When AlZn2Ni (space group P6_3/mmc) is calculated with r²SCAN, the σ_abs/V for a small spherical nanoparticle in water at λ = 400–700 nm is 12 μm²/μm³ and the σ_abs/V for a small spherical nanoparticle in water at λ = 700–1350 nm is 7.6 μm²/μm³. When CoPt4 (space group I4/mmm) is calculated with r²SCAN, the σ_abs/V for a small spherical nanoparticle in water at λ = 400–700 nm is 12 μm²/μm³ and the σ_abs/V for a small spherical nanoparticle in water at λ = 700–1350 nm is 2.6 μm²/μm³. When Ba4Nb4O11 (space group P4/mmm) is calculated with r²SCAN, the σ_abs/V for a small spherical nanoparticle in water at λ = 400–700 nm is 30 μm²/μm³ and the σ_abs/V for a small spherical nanoparticle in water at λ = 700–1350 nm is 22 μm²/μm³. When AlNi3Y3 (space group Cmcm) is calculated with r²SCAN, the σ_abs/V for a small spherical nanoparticle in water at λ = 400–700 nm is 19 μm²/μm³ and the σ_abs/V for a small spherical nanoparticle in water at λ = 700–1350 nm is 5.6 μm²/μm³. When Y3Ga3Si2 (space group Cmcm) is calculated with r²SCAN, the σ_abs/V for a small spherical nanoparticle in water at λ = 400–700 nm is 14 μm²/μm³ and the σ_abs/V for a small spherical nanoparticle in water at λ = 700–1350 nm is 5.7 μm²/μm³. When In2RhZr (space group Cmcm) is calculated with r²SCAN, the σ_abs/V for a small spherical nanoparticle in water at λ = 400–700 nm is 15 μm²/μm³ and the σ_abs/V for a small spherical nanoparticle in water at λ = 700–1350 nm is 3.8 μm²/μm³. We ran r²SCAN on Ni7GeP2 (space group I4/mmm) and found that its σ_abs/V for a small spherical nanoparticle in water at λ = 400–700 nm is 22 μm²/μm³ and its σ_abs/V for a small spherical nanoparticle in water at λ = 700–1350 nm is 4.7 μm²/μm³. When HgSbAs (space group P3m1) is calculated with r²SCAN+rVV10, the σ_abs/V for a small spherical nanoparticle in water at λ = 400–700 nm is 9.1 μm²/μm³ and the σ_abs/V for a small spherical nanoparticle in water at λ = 700–1350 nm is 4.3 μm²/μm³. When Bi2VHf4 (space group I4/mcm) is calculated with r²SCAN, the σ_abs/V for a small spherical nanoparticle in water at λ = 400–700 nm is 11 μm²/μm³ and the σ_abs/V for a small spherical nanoparticle in water at λ = 700–1350 nm is 3.4 μm²/μm³. When CuHf2Sb3 (space group P-4m2) is calculated with r²SCAN, the σ_abs/V for a small spherical nanoparticle in water at λ = 400–700 nm is 14 μm²/μm³ and the σ_abs/V for a small spherical nanoparticle in water at λ = 700–1350 nm is 5.8 μm²/μm³. When Al3AgZr12 (space group P4/mmm) is calculated with r²SCAN, the σ_abs/V for a small spherical nanoparticle in water at λ = 400–700 nm is 14 μm²/μm³ and the σ_abs/V for a small spherical nanoparticle in water at λ = 700–1350 nm is 4.0 μm²/μm³. When Ag5Mg4Sc (space group P4/mmm) is calculated with r²SCAN, the σ_abs/V for a small spherical nanoparticle in water at λ = 400–700 nm is 19 μm²/μm³ and the σ_abs/V for a small spherical nanoparticle in water at λ = 700–1350 nm is 3.4 μm²/μm³. We ran r²SCAN on Zn4Pt4Ba3 (space group I-43m) and found that its σ_abs/V for a small spherical nanoparticle in water at λ = 400–700 nm is 16 μm²/μm³ and its σ_abs/V for a small spherical nanoparticle in water at λ = 700–1350 nm is 8.7 μm²/μm³. We ran r²SCAN on Sc6CN2S3 (space group C2/m) and found that its σ_abs/V for a small spherical nanoparticle in water at λ = 400–700 nm is 10 μm²/μm³ and its σ_abs/V for a small spherical nanoparticle in water at λ = 700–1350 nm is 18 μm²/μm³. We ran r²SCAN on PdAu6Al2 (space group C2/m) and found that its σ_abs/V for a small spherical nanoparticle in water at λ = 400–700 nm is 24 μm²/μm³ and its σ_abs/V for a small spherical nanoparticle in water at λ = 700–1350 nm is 3.1 μm²/μm³. When SnPd4Sc5 (space group P4/mmm) is calculated with r²SCAN, the σ_abs/V for a small spherical nanoparticle in water at λ = 400–700 nm is 24 μm²/μm³ and the σ_abs/V for a small spherical nanoparticle in water at λ = 700–1350 nm is 6.8 μm²/μm³.